{"formula": "Fe2CuS4", "sg": "R3m, no. 160", "xc": "r2SCAN meta-GGA", "elastic stiffness constant C11 [GPa]": 178, "elastic stiffness constant C12 [GPa]": 74.6, "elastic stiffness constant C13 [GPa]": 67.8, "elastic stiffness constant C33 [GPa]": 188, "elastic stiffness constant C44 [GPa]": 52.7, "elastic stiffness constant C14 [GPa]": 5.4}
{"formula": "Cu2GeS3", "sg": "Fdd2, no. 43", "xc": "r2SCAN meta-GGA", "elastic stiffness constant C44 [GPa]": 49.2, "elastic stiffness constant C55 [GPa]": 50.1, "elastic stiffness constant C66 [GPa]": 22.7}